When CsNbTe3 (P63mc) is calculated with r2SCAN meta-GGA, the net moment per formula unit is 0.00 μB. When Sm2Fe4Co13 (R3m) is calculated with r2SCAN meta-GGA (remark: 4f moments left out), the total spin moment is 32.14 μB per formula unit. We ran r2SCAN meta-GGA on MnSn2O6 (P42/mnm) and found that its magnetic moment is 3.00 μB/formula unit. When Mg4NiGeH4 (P-42m) is calculated with r2SCAN+rVV10, the net moment is 0.00 μB/formula unit. When Rb2Y2NF5 (P4/mmm) is calculated with r2SCAN meta-GGA, the total magnetic moment is 0.00 μB/formula unit. We ran r2SCAN meta-GGA on FeCoNiP (I-4) and found that its magnetic moment per formula unit is 3.82 μB. When BaMnAu2 (P4/mmm) is calculated with GGA-PBE (remark: another spin order may be lower), the total magnetic moment is 4.21 μB per formula unit. When Hf2WO7 (C2) is calculated with GGA-PBE, the magnetic moment is 0.00 μB per formula unit. When Tm2In3 (P4/m) is calculated with r2SCAN meta-GGA (remark: 4f moments left out), the net magnetic moment is 0.00 μB/formula unit. We ran GGA-PBE on KCuP (P-6m2) and found that its total magnetic moment is 0.00 μB per formula unit. When Sr2Rh5B4 (Fmmm) is calculated with r2SCAN meta-GGA, the total spin moment per formula unit is 0.00 μB. When LaY2Ge2Te (Pmmn) is calculated with r2SCAN meta-GGA, the M_tot per f.u. is 0.00 μB. We ran N12 on VPb2I6 (C2/m) (remark: another spin order may be lower) and found that its total magnetic moment per formula unit is 3.00 μB. When LuWOs2 (Pm-3m) is calculated with r2SCAN meta-GGA, the magnetic moment is 0.00 μB/formula unit. When Ba3VO4(PO4) (R3m) is calculated with r2SCAN+U, the magnetic moment is 0.00 μB/formula unit. When Ta2NbTe6 (C2/m) is calculated with r2SCAN+rVV10, the total magnetic moment per formula unit is 0.00 μB. When NaCr5Se8 (C2/m) is calculated with r2SCAN meta-GGA, the M_tot per f.u. is 15.00 μB. We ran BEEF-vdW on D019 TiCo3 and found that its total spin moment per formula unit is 2.69 μB. We ran r2SCAN+rVV10 on KMnP (P4/nmm) and found that its total magnetic moment is 0.00 μB per formula unit. When RuCo7 (Pmmm) is calculated with BLYP (remark: another spin order may be lower), the M_tot per f.u. is 11.37 μB. When lead(II) titanate (PbTiO3) (Amm2) is calculated with r2SCAN meta-GGA, the total spin moment is 0.00 μB/formula unit. When Ca4SnSe5 (I4/m) is calculated with r2SCAN+rVV10, the total spin moment per formula unit is 0.00 μB. We ran HISS on FePd4Pt4 (C2/m) (remark: another spin order may be lower) and found that its magnetic moment is 7.03 μB per formula unit. When strontium trisulfide (SrS3) (Imm2) is calculated with r2SCAN meta-GGA, the total magnetic moment per formula unit is 0.00 μB.